First-principles data

According to DFT-PBEsol, AgCuF6 (R-3) has a cell volume (hexagonal axes) of 322.1 Å³ and a number of formula units Z of 3.
At the DFT-r2SCAN level, Hf₅In₂ intermetallic (C2/m) shows a unit cell volume of 308.1 Å³ and a number of atoms in the cell of 14.